Simulation summary

V$_{6}$SnPb in Pm$\bar{3}$ by DFT (LDA) → cell volume 117.1 Å³, number of formula units Z 1, volume per atom 14.64 Å³
Ge3Sn3Pb2 in C2 by DFT-PBEsol → cell volume (16 atoms) 501.6 Å³, volume per atom 31.35 Å³
In4AlN3As2 in Cm by DFT-r2SCAN → cell volume 370.0 Å³, number of atoms in the cell 20
Cd$_{2}$AsSe$_{4}$F in Pnnm by r2SCAN+rVV10 → cell volume 777.9 Å³, number of formula units Z 4